Simulation summary

Crystal, Space group, Case, Method, Remark, Result
monoclinic Ba2AmTaO6, C2/m, -, r2SCAN shifted to the HSE06 gap, -, "n (λ = 589 nm, E nearly ⊥ bc) 2.03; nb(589 nm) 2.08; n (λ = 589 nm, E at 9° to c) 2.10"
trigonal Nb2VTe2Se4, P3m1, -, r2SCAN+rVV10, -, calculated SOC-corrected band gap 0.00 eV
orthorhombic YZr2In, Cmcm, -, r2SCAN, -, average Bader volume per Y atom 19.1 Å³; average Bader volume per Zr atom 22.2 Å³; average Bader volume per In atom 39.8 Å³
"crystalline AlMo/HfSiO4 gate stack, with 4.5 O/nm² at the interface", -, -, r2SCAN with HSE06 band edges, a learned potential made the glass; doubtful, p-type Schottky barrier 4.451 eV
tetragonal BaSrTi2N4, P4mm, -, r2SCAN, -, high-frequency dielectric constant 7.47; ε_ionic 21.0; refractive index (RI) 2.73; birefringence δ 0.216; sub-bandgap reflectance 0.216; electronic polarizability 19.9 Å³ per formula unit
orthorhombic Am3O4Br, Cmcm, -, r2SCAN, -, EFG tensor eigenvalue Vzz for Br 6.96 ×10²¹ V/m²; asymmetry parameter η of the Br EFG tensor 0.88; Br quadrupolar coupling constant CQ (absolute value) 51.9 MHz; maximum bromine nuclear quadrupole resonance (NQR) frequency 29.2 MHz
tetragonal Sc5Ni2Pt, I4/mcm, -, r2SCAN, -, resistivity–mean free path product along the worst axis 27.9 ×10⁻¹⁶ Ω m²
TiW2Si6, C222, -, r2SCAN, -, "proportion of the positive part of the thermal expansion coefficient α at room temperature cancelled by phonons with Grüneisen parameter γ < 0, from the r2SCAN functional 0.00 %; direction-averaged CLTE at room temperature (full QHA with r2SCAN) 7.4 ppm/°C; mean linear CTE mismatch with 21 × 10⁻⁶/K at room temperature (r2SCAN) 13.8 ppm/°C"
Sc2SbTe, P63/mmc, -, r2SCAN+rVV10, "metallic, and in good metals electrons carry most of the heat", Wiedemann–Franz estimate of the electron thermal conductivity in r2SCAN at room temperature 22 W m-1 K-1; bulk-to-shear modulus ratio 1.69; longitudinal speed of sound 4.80 km s⁻¹; transverse speed of sound 2.76 km s⁻¹; average elastic wave velocity vm 3.06 km s⁻¹; ΘD 311 K; minimum lattice thermal conductivity 0.67 W m-1 K-1
Ti3NbSn2, Cmmm, -, r2SCAN, -, C11 169 GPa; C12 95.4 GPa; C13 115 GPa; C22 203 GPa; C23 81.2 GPa; C33 166 GPa
orthorhombic MoNi3P2, Pmc21, -, r2SCAN, -, interband imaginary permittivity ε″ at 0.5 eV 44; interband imaginary permittivity ε″ at 0.75 eV 55; interband imaginary permittivity ε″ at 1 eV 39; interband imaginary permittivity ε″ at 1.25 eV 29; interband imaginary permittivity ε″ at 1.5 eV 25; interband imaginary permittivity ε″ at 2 eV 21
orthorhombic Cs2PbTe2, Ibam, +1.2% biaxial strain in the (001) plane, B1WC, -, calculated lowest direct band-gap energy E_dir 2.297 eV